First-principles data

According to r²SCAN, intermetallic Y3MgFe in No. 12 has a unit cell volume of 545.6 Å³ and a number of atoms in the cell of 20. According to r²SCAN, KZnSb in P-6m2 has a unit cell volume of 94.53 Å³ and a number of formula units Z of 1. At the PBEsol level, Au in No. 139 shows a unit-cell volume of 34.29 Å³ and a number of atoms in the cell of 2. According to r2SCANh, the calcium magnesium vanadium oxide CaMgV2O7 in No. 5 has a unit-cell volume of 288.1 Å³ and a number of atoms in the cell of 22. At the r2SCAN+rVV10 level, the indium gallium aluminum oxide In2GaAlO6 in No. 187 shows a volume of the unit cell of 111.1 Å³ and a number of formula units Z of 1. At the r²SCAN level, the scandium thallium selenide ScTlSe2 in No. 166 shows a conventional cell volume (hexagonal axes, Z = 3) of 313.9 Å³. According to r²SCAN, Al6BSb7 in R3m has a unit cell volume (hexagonal axes) of 1177 Å³ and a number of atoms in the cell of 42. According to r2SCAN+rVV10, CsNbO3 in P4mm has a volume of the conventional unit cell of 88.50 Å³, a number of atoms in the cell of 5 and a volume per atom of 17.70 Å³. According to PBE+D3(BJ), the vanadium selenide VSe2 in No. 164 has a unit cell volume of 56.53 Å³, a number of formula units Z of 1 and a volume per atom of 18.84 Å³. At the HSE06 level, the potassium iridium selenide KIrSe2 in No. 160 shows a cell volume V (hexagonal axes, 12 atoms) of 276.0 Å³. At the PBEsol level, Y2NiRh in Fm-3m shows a volume of the unit cell (Z = 4) of 304.5 Å³. At the LDA level, intermetallic BaAu5 in No. 191 shows a conventional cell volume of 129.3 Å³ and a number of formula units Z of 1.